Simulation summary

WC run on La3P2Te (Immm) finished: lowest zone-center optical phonon frequency (negative if imaginary) = 68.32 1/cm
PBEsol with the coupling to phonons run on Cu5Ti (No. 216) finished: linear specific heat coefficient = 28.53 mJ/(mol K²)
r2SCAN+U run on BaMn3(PO4)3 (Imma) finished: vibrational contribution to the free energy at 50 K = 84 meV per atom, vibrational contribution to the free energy at 100 K = 82 meV per atom, vibrational contribution to the free energy at 200 K = 74 meV per atom, vibrational contribution to the free energy at 298 K = 58 meV per atom, vibrational contribution to the free energy at 600 K = -21 meV per atom, vibrational contribution to the free energy at 1000 K = -178 meV per atom
PBEsol run on MgTl2SnS4 (I-42m), Ge substituting for Sn, 1 in 4 finished: calculated widest gap in the density of states around E_F = 0.609 eV, calculated gap between the highest occupied and lowest unoccupied levels = 0.609 eV
HSE06 run on Ac2PmRb3Se6 (No. 12) (remark: 4f levels left out) finished: calculated min. direct gap = 3.30 eV
r2SCAN run on BaO10Si2Sr5 (No. 42), -3.6% biaxial strain parallel to (001) finished: lowest zone-center optical phonon frequency (negative if imaginary) = 50.52 1/cm, direction-averaged optical dielectric constant = 3.331, isotropically averaged refractive index n(λ → ∞) = 1.825
HSE06 run on Ir4O19Sr7 (No. 2) finished: high-frequency dielectric constant = 5.77, refractive index = 2.40, double refraction = 0.134, below-gap reflectance = 0.170, clamped-ion polarisability = 57.5 Å³ per formula unit
r2SCAN run on Ca5Pd2Au2 (Cmce) finished: formation energy = -0.70 eV/atom
r2SCAN+rVV10 run on Cs2NaCmI6 (Fm-3m) finished: principal EFG component V_zz at the Cs site = 0.00 ×10²¹ V/m², principal EFG component V_zz at the Na site = 0.00 ×10²¹ V/m², V_zz(Cm) = 0.00 ×10²¹ V/m², principal EFG component V_zz at the I site = 11.3 ×10²¹ V/m², I quadrupolar asymmetry parameter η_Q = 0.00, magnitude of e²qQ/h at the I site = 187 MHz
LDA run on C2KPtRb (No. 156) finished: lowest zone-center optical phonon frequency (negative if imaginary) = 46.20 1/cm
r2SCAN+rVV10 run on GaPS2Se2 (No. 1), T = 600 K finished: frequency at which the normalised accumulated lattice thermal conductivity for 100 nm crystallites reaches 50% = 47 1/cm, frequency at which the normalised accumulated lattice thermal conductivity for 100 nm crystallites reaches 90% = 94 1/cm
PBEsol run on CdGa4MgO8 (No. 216) (remark: without LO-TO splitting) finished: top zone-centre optical mode = 728 1/cm
r2SCAN+rVV10 run on Na2RbTe2 (No. 11) finished: unscreened intraband plasma energy = 2.16 eV, minimum unscreened plasma energy over polarizations = 0.02 eV, position of the lowest plasmon resonance = 1.50 eV, interband transition threshold = 2.47 eV, transparency bandwidth above the plasmon resonance = 0.97 eV, opaque-surface solar absorptance α_sol = 77 %
r2SCAN run on InNa4Pt (No. 194) finished: volumetric mass density = 3.87 g/cc, signed distance to the hull of all other phases (positive above) = 58 meV per atom, cohesive energy of the solid = 2.26 eV/atom, D(E_F) = 0.36 per eV per atom
r2SCAN run on AsMnNa (No. 129) finished: formation energy = -0.68 eV/atom
r2SCAN run on AlPd5Pt2 (No. 55) finished: avg. Im ε_inter for λ from 800 to 2500 nm = 63